| compound | symmetry | method | remark | E_hull [meV/atom] | density ρ [g/cm3] | heat of formation with spin-orbit effects included [eV per atom] |
|---|---|---|---|---|---|---|
| Ho3NTe3 | P21/c, No. 14 | r2SCAN+rVV10 | 4f levels left out | 3 | 7.71 | -1.777 |